AlHg$_2$CuTe$_4$ [#121] | HSE06 | cell volume V (Z = 2): 500.5 Å³ | volume per atom: 31.28 Å³